Calculated properties

PET-OMat corrected by r2SCAN, by classical dynamics predicts that CaPb2UO6 (P21/c) has an activation energy of O's diffusion with 2% of its sites empty, in dynamics under a potential corrected by DFT of 0.55 eV.